Calculated properties

cubic SrF2 by MS2 => cell volume V 196.0 Å³, number of atoms in the cell 12
bcc Pt by PBE => volume of the unit cell 31.60 Å³, number of atoms in the cell 2
Nb6Ga2C [P4/mmm] by HSE06 => unit cell volume (9 atoms) 144.2 Å³
C15 YAl2 by rev-vdW-DF2 => volume of the unit cell (24 atoms) 486.3 Å³
tetragonal LiH2N by r2SCAN => cell volume V 250.3 Å³, number of atoms in the cell 32, volume per atom 7.822 Å³
ZnSiN2 [P-6m2] by rev-vdW-DF2 => unit cell volume (4 atoms) 48.26 Å³
trigonal YTi2Si2 [P-3m1] by PET-OMat-S (machine-learned potential) => unit cell volume (5 atoms) 104.3 Å³, volume per atom 20.86 Å³
cubic NiAl2 [Fm-3m] by r2SCAN => cell volume (12 atoms) 178.8 Å³
CdMgZn2Se2Te2 [Cmm2] by PBE => volume of the conventional unit cell 464.1 Å³, number of atoms in the cell 16
ZrSeTe [P-6m2] by rev-vdW-DF2 => conventional cell volume 166.9 Å³, number of atoms in the cell 6
Li2EuBe2Si2 [R-3m] by r²SCAN+rVV10 => unit-cell volume (hexagonal axes, 21 atoms) 338.9 Å³
tetragonal CoPt2Zn [P4/mmm] by r2SCAN => volume of the unit cell 55.56 Å³, number of formula units Z 1
rhombohedral NbTaCo3Ag [R3m] by MACE-MPA-0 (machine-learned potential) => unit cell volume (hexagonal axes) 251.9 Å³, number of formula units Z 3, volume per atom 14.00 Å³
orthorhombic Ti2In [Cmcm] by HISS+SOC => unit cell volume 216.7 Å³, number of formula units Z 4
Mg2ZnO3 [I4/mmm] by LDA => cell volume V 110.7 Å³, number of formula units Z 2
L10 NiCu [P4/mmm] by LDA => unit cell volume (Z = 1) 21.03 Å³
monoclinic Cs2BaGe2Te4 [C2/m] by PBEsol => unit-cell volume 684.3 Å³, number of formula units Z 2
trigonal As2Te [P-3m1] by optB86b-vdW => volume of the unit cell 223.8 Å³, number of atoms in the cell 9
cubic LiFe4N4 [P-43m] by r2SCAN => unit cell volume 93.60 Å³, number of formula units Z 1, volume per atom 10.40 Å³
tetragonal Ti2Te [I4/mmm] by TM => unit cell volume (Z = 2) 107.0 Å³
orthorhombic CoNi2Si6 [Immm] by r²SCAN+rVV10 => cell volume (18 atoms) 227.5 Å³, volume per atom 12.64 Å³
orthorhombic Ti5VRh6 [Immm] by PET-OMAD-S (machine-learned potential) => cell volume (24 atoms) 340.5 Å³, volume per atom 14.19 Å³
cubic TaFe4Zn [F-43m] by MACE-MPA-0 (machine-learned potential) => cell volume V (24 atoms) 309.3 Å³, volume per atom 12.89 Å³
monoclinic VPt4Se10 [C2/m] by rev-vdW-DF2 => cell volume 622.1 Å³, number of atoms in the cell 30